{"compound": "Ho3Cu3Sb4", "space_group": "No. 220", "system": "at 300 K", "method": "DFT (r2SCAN)", "upper cut-off frequency enclosing 50% of the integrated spectral thermal conductivity κ(ω) for 100 nm grains [cm^-1]": 47, "upper cut-off frequency enclosing 90% of the integrated spectral thermal conductivity κ(ω) for 100 nm grains [cm^-1]": 123}
{"compound": "Ba2Nb6O15(TeO3)2", "space_group": "No. 12", "system": "(2 0 -1)-oriented surface, outermost layer a half-occupied layer of O, subsurface 3 O, from the bulk band edges", "method": "hybrid DFT (HSE06)", "surface ionisation energy [eV]": 7.98}